BiMg2O4 (space group I4_1/amd, tetragonal) by PBEsol -> mean density of states in a window of roughly ±0.4 eV centred on E_F 0.279 states/eV per atom
Al3Ag2La (space group P6/mmm, hexagonal), neutral native aluminum interstitial (Al_i), 36 atoms per supercell by TM -> mean density of states in a window of roughly ±0.4 eV centred on E_F 0.359 states/eV per atom
HgZnCuBSe4 (space group I-4, tetragonal), lattice parameters set to CuZnHgBS4 values by MACE-MPA-0 (machine-learned potential) -> frequency of the lowest Γ-point optical mode (negative values denote imaginary frequencies) -31.67 cm^-1
WC-type MoN, +1.5% [1-100]/[11-20] shear strain by PBEsol (remark: without LO-TO splitting) -> top zone-centre optical mode 515 cm^-1
Al2IrMg (space group Cmcm, orthorhombic) by r2SCAN -> formation energy -0.63 eV/atom
ordered BaMg0.5Zn1.5Ge2 (space group P-4m2, tetragonal) by r2SCAN -> ρλ along the worst axis 146 ×10⁻¹⁶ Ω m²
Al2Zn2Ti3 (space group Cmmm, orthorhombic), (061) facet by r2SCAN -> electron work function 4.09 eV
Ti6ON (space group P-31c, trigonal) by r2SCAN -> atomic volume 13.6 Å³ per atom